Computed values

orthorhombic MnMgBaS3 (Cmcm) by r2SCAN => gap slope with pressure -43.6 meV/GPa, calculated gap slope with log volume 2.19 eV, calculated least direct gap slope with log volume 1.78 eV, log moment slope with log volume 0.10, hydrostatic bulk modulus 50.2 GPa
β-trisilicon tetranitride (P6_3/m), C_N–O_i center by PBE0 => transition level above valence band (+2/+1) 0.99 eV, transition level above valence band (+1/0) 1.66 eV, transition level above valence band (0/-1) 1.81 eV
trigonal Tl4Pm3Ca2 (P-3m1) by r2SCAN => nearest neighbours (Tl–Tl) 3.16 Å, nearest neighbours (Pm–Tl) 3.19 Å, nearest neighbours (Ca–Tl) 3.35 Å
trigonal ordered Sn0.25Ge0.625Si0.125 (P3m1), uniaxially strained by -1.5% along [0001] by PBEsol => lowest optical phonon at the zone centre (negative if imaginary) 38.71 cm⁻¹
monoclinic AuCeI5 (C2/c) by r2SCAN+rVV10 => energy above hull 108 meV/atom, cohesive energy 3.06 eV/atom, density 5.51 g/cm³, formation energy with spin-orbit coupling -0.854 eV/atom
Heusler SnPd2Dy(110) surface, top layer SnPd2Dy, then SnPd2Dy by r2SCAN => surface energy 1.1 J/m2
Cr3C2(001)/BaNb7O9(001) by r2SCAN+rVV10 => work of separation 1.98 J/m², shortest distance across 1.90 Å, contact potential 1.99 eV
trigonal Ag3B2 (P-3) by r2SCAN => energy of formation 0.1 eV/atom
tetragonal MnMg4Te4Se (I-4) by r2SCAN+rVV10 and HSE06 => elastic constant (C11) 56.3 GPa, elastic constant (C12) 32.3 GPa, elastic constant (C13) 36.4 GPa, elastic constant (C33) 52.4 GPa, elastic constant (C44) 19.3 GPa, elastic constant (C66) 15.3 GPa
rhombohedral HfSc2CaO6 (R3) by r2SCAN => electron density of states mass 13 m_e, effective density of conduction states at 300 K 1.2e+21 per cm³, distance to the next conduction band 0.01 eV, hole mass 3.4 m_e, hole density of states mass 7.9 m_e, effective density of valence states at 300 K 5.5e+20 per cm³
monoclinic PaCdNa2Se4 (P2/m) by r2SCAN+rVV10 => energy of formation -1.3 eV/atom
tetragonal Zn9Rh2Sr (I4_1/amd) by r2SCAN => field gradient Vzz (Sr) 0.47 ×10²¹ V/m², field gradient's asymmetry (Sr) 0.00, quadrupole coupling size (Sr) 3.47 MHz, highest NQR line (Sr) 0.578 MHz, field gradient Vzz (Rh) 4.96 ×10²¹ V/m², field gradient's asymmetry (Rh) 0.79
stannite ZnCu2GeTe4 by r2SCAN+rVV10 => thermal expansion at 300 K (a) 8.8 ppm/K, thermal expansion at 300 K (b) 8.8 ppm/K, thermal expansion at 300 K (c) 11.1 ppm/K
rhombohedral SrHf4As6O24 (R-3) by r2SCAN => bulk over shear modulus 1.30, longitudinal sound speed 4.58 km/s, transverse sound speed 2.82 km/s, mean sound speed 3.11 km/s, Debye temperature 370 K, minimum lattice thermal conductivity 0.90 W/(m K)
cubic SnPtZr (F-43m) by r2SCAN => bulk modulus 146 GPa
Ti2Mn12P7 (P-6) by r2SCAN => mean Bader basin volume (Ti) 10.4 Å³, mean Bader basin volume (Mn) 10.5 Å³, mean Bader basin volume (P) 16.5 Å³
hexagonal MnVB (P-62m) by r2SCAN => shear modulus 217 GPa, Young's modulus 525 GPa, Poisson ratio 0.21, density 6.85 g/cm³, hydrostatic bulk modulus 302 GPa, universal anisotropy index 0.04
orthorhombic Zn2La3Ge2 (Immm) by r2SCAN => states at the Fermi level per eV per atom of its element (La 5d) 0.71, states at the Fermi level per eV per atom of its element (La 4f) 0.049, states at the Fermi level per eV per atom of its element (Zn 3d) 0.008, states at the Fermi level per eV per atom of its element (Ge 4s) 0.006, states at the Fermi level per eV per atom of its element (Ge 4p) 0.086
cubic GaAlCr6N2 (Fm-3m) by PBEsol => bulk modulus 260 GPa
tetragonal Rh5TiSi (P4/mmm) by r2SCAN => resistivity times mean free path along worst axis 10.7 ×10⁻¹⁶ Ω m²
BaSi2P2 (P42mc), at 300 K by r2SCAN => frequency below which heat is carried (50%) 36 cm-1, frequency below which heat is carried (90%) 121 cm-1
monoclinic AlCu2Ca8 (C2/m) by r2SCAN => width of hyperbolic range 0.00 eV, mean interband ε2 from 800 to 2500 nm 41
RbAcMgSe3 (P21/m) by r2SCAN+rVV10 => field gradient Vzz (Rb) 1.88 ×10²¹ V/m², field gradient's asymmetry (Rb) 0.73, quadrupole coupling size (Rb) 6.05 MHz, highest NQR line (Rb) 3.28 MHz, field gradient Vzz (Mg) -0.99 ×10²¹ V/m², field gradient's asymmetry (Mg) 0.91
Se2Br2 (P21/c) by r2SCAN + SOC => valence spin splitting 0.00 meV, valence spin splitting coefficient α 0.00 eV Å, conduction spin splitting 0.00 meV, conduction spin splitting coefficient α 0.00 eV Å